Simulation summary

- tetragonal ordered Hf0.5Ti0.5O2 (space group I-4m2, no. 119): PBE volume of the conventional unit cell (12 atoms) 155.2 Å³